DFT results

| compound | space group | functional | interband ε2 (3 eV) | interband ε2 (5 eV) |
|---|---|---|---|---|
| ZnCuZr | P63/mmc | r²SCAN | 11 | 8.2 |